Simulation summary

Y3NbPd12 in P4/mmm by r²SCAN → bare Drude plasma energy 3.32 eV, lowest of the three principal unscreened plasma energies 3.07 eV, lowest plasmon frequency 9.48 eV, fraction of incident sunlight absorbed by an opaque specimen 47 %, visible light transmittance of a 10 nm film 19 %, spectral width of the hyperbolic regime 0.00 eV
Sr2YPtO6 in P21/c by r²SCAN → d ln μ/d ln V of the magnetic moment μ 0.10, bulk modulus B 149 GPa
alpha-strontium metasilicate in C2/c, (10-1) slab by r²SCAN → surface electron affinity χ from a semilocal functional 1.87 eV, surface ionization potential (semilocal DFT) 7.20 eV
La2Ag2Zn in C2/m by r²SCAN → elastic constant C44 14.0 GPa, elastic constant C55 12.2 GPa, elastic constant C66 10.7 GPa, elastic constant C15 0.3 GPa, elastic constant C25 4.9 GPa, elastic constant C35 0.5 GPa
LaZnFe2O6 in Pm by r2SCAN+U shifted to the HSE06 gap → zero-frequency electronic refractive index 3.17, high-frequency dielectric constant ε_∞ 10.1, optical constant n at 589 nm 2.21, optical anisotropy Δn in the long-wavelength limit 1.568, birefringence at 589 nm 0.914, direct absorption onset at α = 1 μm⁻¹ 1.23 eV
Cu2Au6In in Immm by SevenNet-l3i5 (machine-learned potential) (remark: doubtful: it relaxed to a cell whose proportions differ from the given one's by over 8%) → formation energy per atom -0.06 eV atom⁻¹
Ti3Zn2Ge in P4/mmm by GGA-PBEsol → magnetization M 0.02 μ_B/atom
Hf2V5Ni3 in Pmma by r²SCAN → density 9.31 g/cm3, energy relative to competing phases 57 meV per atom, crystal binding energy relative to isolated atoms 5.22 eV atom⁻¹, total density of states (TDOS) at E_F 1.00 per eV per atom
rocksalt terbium nitride by r²SCAN (remark: 4f levels left out) → energy above the convex hull 0.0 meV per atom, density 9.61 g/cm3 [measured: density = 9.55 g/cm³ (cubic, 298 K)]
TiNb5C4 in R-3m by r²SCAN → incompressibility 243 GPa
SrLaPdGe2 in C2/m by r²SCAN → lanthanum 5d occupation number per atom 2.0, occupied La 5d band center relative to the Fermi level -2.18 eV, lanthanum 4f occupation number per atom 0.2, occupied La 4f band center relative to the Fermi level -1.51 eV, palladium 4d occupation number per atom 9.3, occupied Pd 4d band center relative to the Fermi level -3.05 eV
HfV3Ga2N2 in P3m1 by r²SCAN → partial DOS of Hf 5d states at E_F per eV and Hf atom 0.38, partial DOS of V 3d states at E_F per eV and V atom 1.12, partial DOS of Ga 4s states at E_F per eV and Ga atom 0.025, partial DOS of Ga 4p states at E_F per eV and Ga atom 0.15, partial DOS of N 2p states at E_F per eV and N atom 0.093
Nb3Al3C in Fd-3m by r²SCAN → imaginary dielectric function ε_2 (interband only) at 3 eV 17, imaginary dielectric function ε_2 (interband only) at 5 eV 10
ZnGa2Te3Se in P1 by r2SCAN+rVV10 → incompressibility 39 GPa
Ti5AgZn6 in Immm by r²SCAN → formation energy per atom -0.18 eV atom⁻¹
Ni3RhTe8 in C2/m by r2SCAN+rVV10 → product of resistivity and electron mean free path along the least favourable axis 25.7 ×10⁻¹⁶ Ω m²
FeGeP6 in C2/m by r²SCAN → incompressibility 117 GPa
In4Sn2Bi in R-3m by r²SCAN → volume 27.6 A^3/atom
La3CuGe in C2/m by r²SCAN → plasma frequency ω_p 1.91 eV, square root of the mean-square Fermi velocity 2.37 ×10⁵ m/s, interconnect figure of merit ρλ 34.2 ×10⁻¹⁶ Ω m², lowest plasma frequency ω_p 1.59 eV, plasma frequency along the direction where it is highest 2.39 eV, figure of merit ρλ along the optimal transport axis 23.8 ×10⁻¹⁶ Ω m²
Ti3Mo2 in R-3m, (0001) slab, film 18.3 angstroms in thickness by N12 → electronic DOS in a window of about ±0.2 eV centered on the Fermi energy 1.332 states/eV per atom
BiSe2Cl4 in P-1 by PET-OMat-S (machine-learned potential) (remark: doubtful: it includes the strain energy of another functional's geometry) → formation energy per atom -0.78 eV atom⁻¹
SrAg2GaAl in Imm2 by r²SCAN → imaginary dielectric function ε_2 (interband only) at 0.5 eV 16, imaginary dielectric function ε_2 (interband only) at 0.75 eV 28, imaginary dielectric function ε_2 (interband only) at 1 eV 27, imaginary dielectric function ε_2 (interband only) at 1.25 eV 20, imaginary dielectric function ε_2 (interband only) at 1.5 eV 24, imaginary dielectric function ε_2 (interband only) at 2 eV 22
In7GaSe6S2 in P3m1, Pb substituting for In (site 2 of 7), 1 in 21 by DFT-LDA (remark: doubtful: it includes the strain energy of another functional's geometry) → substitution energy 1.32 eV
Ca11InSb9 in Iba2 by HSE → computed bandgap energy 1.36 eV
La3Fe2C6 in P2_1/m by r²SCAN → lanthanum 5d occupation number per atom 1.9, occupied La 5d band center relative to the Fermi level -3.53 eV, lanthanum 4f occupation number per atom 0.2, occupied La 4f band center relative to the Fermi level -2.38 eV, iron 3d occupation number per atom 6.6, occupied Fe 3d band center relative to the Fermi level -2.69 eV
HgBi2 in P-3m1 by GGA-PBEsol (remark: doubtful: it relaxed to a cell whose proportions differ from the given one's by over 8%) → electronic DOS in a window of about ±0.2 eV centered on the Fermi energy 0.362 states/eV per atom, mean Fermi speed 7.577 10⁵ m/s
ScInBr4 in C2/m by r2SCAN+rVV10 → electron band mass 1.30 m₀
CoSbTe in P2/m by r²SCAN → magnetization M 0.07 μ_B/atom
Cu(001) on LiYF4(101) (scheelite structure) by r2SCAN+rVV10 (remark: this method failed a lab check: a work of adhesion's change between two substrates) → work of separation 0.48 J/m^2, work of adhesion W_ad (at most 2γ_metal) 0.48 J/m^2, Young contact angle θ_Y 140 °
orthorhombic platinum silicide, dilute Y solute by r²SCAN (remark: it replaces Si) → dissolution energy at saturation 2.38 eV, volume change of the host lattice 12.3 Å³ per solute atom
In2GaAlAs3P in Cm, under biaxial strain of +1% in the (001) plane by r²SCAN (remark: without LO-TO splitting) → highest-frequency Γ mode without LO–TO splitting 346 1/cm
monoclinic HfO2 in P21/c, N on O's site next to Sn on Hf's site by HSE (remark: the host may rearrange around N_O–Sn_Hf(+5)) → transition level (5+/4+) above E_v 0.41 eV, transition level (5+/4+) below E_c 5.28 eV